Calculated properties

Compound & Space group & Method & Unit cell volume [Å³] & Number of atoms in the cell \\
\hline
AlF6Li3 & C2, No. 5 & DFT-PBEsol & 193.6 & 20 \\